AgSrAsO4 (space group Cmcm); HSE06; calculated bandgap energy: 3.12 eV
PdFe3C (space group Pm-3m); HISS; calculated bandgap energy: 0.00 eV
CuMoBa2N (space group P4/mmm); PBEsol+DMFT; calculated bandgap energy: 0.00 eV
Au2BaF12 (space group P-43m); HSE06; calculated bandgap energy: 3.58 eV
CdBeSe2 (space group Pmn2_1); HSE06; calculated bandgap energy: 2.38 eV
VRb2Cl3F (space group Immm); HSE06; calculated bandgap energy: 3.99 eV
YS2H2Cl (space group P2_1/m); HSE06; calculated bandgap energy: 3.26 eV
LaPSe (space group Pnma), (110) surface plane, 10.3 Å thick; TASK; calculated bandgap energy: 1.11 eV
SbAlCl6 (space group C2/m); r2SCAN50; calculated bandgap energy: 7.11 eV
RhAsS (space group P2_13); HSE06; calculated bandgap energy: 1.92 eV; vs lab value: RhAsS (phase not stated): band gap = 1.2 eV
Sn2NiSc3 (space group Pnma); r2SCAN; calculated bandgap energy: 0.00 eV
Sc4CCl6 (space group Pbam); r2SCAN; calculated bandgap energy: 0.00 eV